{"compound": "Pt₂Ni₂Fe₃", "space_group": "C2/m, no. 12", "method": "r2SCAN", "nearest neighbours (Fe–Ni) [Å]": 2.53, "nearest neighbours (Fe–Pt) [Å]": 2.58, "nearest neighbours (Fe–Fe) [Å]": 2.59}
{"compound": "ZnIr₄La₂As₃", "space_group": "P4̄m2, no. 115", "method": "r2SCAN", "nearest neighbours (Ir–As) [Å]": 2.42, "nearest neighbours (Ir–Zn) [Å]": 2.50, "nearest neighbours (La–Ir) [Å]": 3.22}
{"compound": "Hf₄O", "space_group": "Cmce, no. 64", "method": "r2SCAN", "nearest neighbours (Hf–O) [Å]": 2.24}
{"compound": "Ir₆RhNi", "space_group": "P4/mmm, no. 123", "method": "r2SCAN", "nearest neighbours (Ir–Ir) [Å]": 2.68, "nearest neighbours (Ni–Ir) [Å]": 2.68, "nearest neighbours (Rh–Ir) [Å]": 2.70}
{"compound": "CuIr₂Rh", "space_group": "P4mm, no. 99", "method": "r2SCAN", "nearest neighbours (Ir–Cu) [Å]": 2.63, "nearest neighbours (Rh–Cu) [Å]": 2.63, "nearest neighbours (Ir–Ir) [Å]": 2.67}
{"compound": "NaMoO₆As", "space_group": "Pca2₁, no. 29", "method": "r2SCAN", "nearest neighbours (As–O) [Å]": 1.66, "nearest neighbours (Mo–O) [Å]": 1.71, "nearest neighbours (Na–O) [Å]": 2.31}
{"compound": "Fe₁₅Mn₂Sc₂", "space_group": "R3̄m, no. 166", "method": "r2SCAN", "nearest neighbours (Fe–Fe) [Å]": 2.42, "nearest neighbours (Mn–Mn) [Å]": 2.56, "nearest neighbours (Sc–Mn) [Å]": 2.94}
{"compound": "Ca2MgAu7", "space_group": "P-4m2", "method": "r2SCAN", "nearest neighbours (Au–Au) [Å]": 2.69, "nearest neighbours (Mg–Au) [Å]": 2.81, "nearest neighbours (Ca–Au) [Å]": 3.07}